DFT results

formula; space group; functional; result
LaBi; Fm-3m; RPBE; "conventional cell volume 303.7 Å³; number of atoms in the cell 8"
Mg2HfIn; P4/mmm; SCAN+rVV10; "conventional cell volume 82.04 Å³; number of formula units Z 1"
Rh5PtAl6; Cmmm, #65; HSE12; "conventional cell volume 318.1 Å³; number of formula units Z 2; volume per atom 13.25 Å³"
silicon(IV) sulfide; P6_322, #182; DFT-HSE06; conventional cell volume (12 atoms) 336.5 Å³